{"formula": "Al2TeSe4", "sg": "I4/m, #87", "xc": "PET-OMAD-S (machine-learned potential)", "unit cell volume [Å³]": 350.6, "number of atoms in the cell": 14}
{"formula": "Ga3PAs2", "sg": "I-4m2, #119", "xc": "GFN1-xTB (tight binding)", "conventional cell volume [Å³]": 281.7, "number of formula units Z": 2}
{"formula": "Nb2Sn3Te10", "sg": "P-3m1, #164", "xc": "rev-vdW-DF2", "volume of the unit cell [Å³]": 450.2, "number of formula units Z": 1, "volume per atom [Å³]": 30.01}
{"formula": "cubic zirconium nitride", "xc": "optB88-vdW", "volume of the unit cell [Å³]": 97.13, "number of formula units Z": 4, "volume per atom [Å³]": 12.14}
{"formula": "FeCdSb2S2", "sg": "Pm, #6", "xc": "DFT-LDA", "volume of the unit cell (Z = 1) [Å³]": 118.4}
{"formula": "RbCr3O8", "sg": "C2/m", "xc": "r2SCAN meta-GGA", "conventional cell volume [Å³]": 373.4, "number of atoms in the cell": 24}
{"formula": "Rb3Li3CdCoMnSe6", "sg": "C2/m", "xc": "r2SCAN+rVV10", "volume of the unit cell (60 atoms) [Å³]": 1495, "volume per atom [Å³]": 24.91}
{"formula": "MgPt4Ga4", "sg": "R-3m, #166", "xc": "r2SCAN meta-GGA", "unit cell volume (hexagonal axes) [Å³]": 432.0, "number of atoms in the cell": 27}
{"formula": "TiMoP2", "sg": "Imm2, #44", "xc": "DFT (PBEsol)", "cell volume [Å³]": 114.9, "number of atoms in the cell": 8}
{"formula": "YScRu3Ni", "sg": "R3m", "xc": "r2SCAN meta-GGA", "volume of the conventional unit cell (hexagonal axes) [Å³]": 293.4, "number of formula units Z": 3}
{"formula": "magnesium oxide (MgO)", "sg": "P42/mnm, #136", "xc": "MACE-MPA-0 (machine-learned potential)", "volume of the unit cell (8 atoms) [Å³]": 101.6, "volume per atom [Å³]": 12.70}
{"formula": "Al2PAs", "sg": "P1, #1", "xc": "PET-OMAD-S+D3(BJ) (machine-learned potential)", "volume of the conventional unit cell [Å³]": 168.4, "number of formula units Z": 2}